Computed values

formula & space group & system & theory & remark & ΔV/V [%] \\
\hline
trigonal In6P4AsSb & No. 156 & at a pressure of 1.5 GPa & r2SCAN & - & -2.327 \\
tetragonal Co4CuFeSc2C2 & No. 139 & at a pressure of 2 GPa & r2SCAN & - & -0.908 \\
rhombohedral ordered Ga0.75Al0.25P0.25As0.75 & No. 160 & at a pressure of 4 GPa & HSE06 & - & -4.607 \\
triclinic NO2 & No. 2 & at a pressure of 4 GPa & HSE06+D3 & doubtful: two programs disagree under rVV10 & -19.03 \\